When trigonal Bi2 Co1 O6 (P321) is calculated with DFT (r2SCAN), the computed VBM–CBM gap is 0.00 eV.

When rhombohedral In1 Mg1 Sr1 Zn1 (R3m) (same cell size and shape as SrMgAgZn) is calculated with hybrid DFT (HSE06), the computed VBM–CBM gap is 0.00 eV.

When tetragonal Fe1 Nb1 Ru1 Sc1 (P4mm) is calculated with DFT (r2SCAN), the computed VBM–CBM gap is 0.00 eV.

We ran DFT (r2SCAN) on La4Ni2Cu (Cc) and found that its computed VBM–CBM gap is 0.00 eV.

We ran BEEF-vdW on tetragonal Ag1 Cu1 Hg1 S4 Sn1 (I$\bar{4}$) and found that its computed VBM–CBM gap is 0.00 eV.

We ran HISS+SOC on orthorhombic Au1 Sn2 (Pnnm) and found that its computed VBM–CBM gap is 0.00 eV. When Au1 Sn2 (Pbca) is measured, the band gap is 0 eV (a metal, no gap).

When orthorhombic Sb1 Te1 Ti1(001) (Immm) (t$_{film}$ = 12.9 Å) is calculated with r²SCAN+SOC, the computed VBM–CBM gap is 0.00 eV.

We ran hybrid DFT (HSE06) on KBaSb (P63/mmc) and found that its computed VBM–CBM gap is 0.83 eV.

When cubic Zr$_{3}$N$_{4}$ (+1% (001) biaxial strain) is calculated with DFT (r2SCAN), the computed VBM–CBM gap is 0.96 eV. Experimentally, unstrained Zr3N4 (cubic (c-Zr3N4), I-43d) has a band gap of 1.6 eV.

When tetragonal Al1 As1 Cu2 Mg1 P8 Si3 (P$\bar{4}$) is calculated with DD-r²SCANH with spin-orbit coupling, the computed VBM–CBM gap is 1.13 eV.

We ran DFT (PBEsol) on InGa2AlP4 (P-4m2) (-0.5% biaxial strain in the (001) plane) and found that its computed VBM–CBM gap is 1.34 eV.

When tetragonal F1 I2 In1 V1 (P4/mmm) is calculated with hybrid DFT (HSE06), the computed VBM–CBM gap is 0.91 eV.

We ran PBEsol+DMFT on L11 PtCo (R-3m) and found that its computed VBM–CBM gap is 0.00 eV. In the lab, PtCo (P4/mmm) shows a band gap of 0 eV (metallic, no gap).

We ran TASK on monoclinic NiP2 (C2/c) (on the r2SCAN structure) and found that its computed VBM–CBM gap is 0.66 eV. When it is measured, the band gap is 0.5 eV (monoclinic, polycrystal, thermal gap, extrapolated to 0 K, resistivity versus temperature).

We ran hybrid DFT (HSE06) on orthorhombic Ge1 Ni1 Ti1 (Pnma) (+1.5% (001) biaxial strain) and found that its computed VBM–CBM gap is 0.00 eV.

When orthorhombic Ag2 Pt6 Zn1 (Fmmm) is calculated with hybrid DFT (HSE06), the computed VBM–CBM gap is 0.00 eV.